{"formula": "Cu2BeSnS4", "sg": "I-42m", "case": "interstitial H, in the growth that favours it most", "xc": "r²SCAN with HSE06 band edges", "remark": "further charges may be stable", "defect formation energy E^f for a mid-gap Fermi level [eV]": 1.63}
{"formula": "C7H14ClN10NdO6", "sg": "P-1", "case": "H monovacancy, Wyckoff 2i, x = 0.48, y = 0.34, z = 0.74, at equilibrium with the decomposition phases", "xc": "r²SCAN+rVV10 with HSE06 band edges", "remark": "further charges may be stable", "defect formation energy E^f for a mid-gap Fermi level [eV]": 1.11}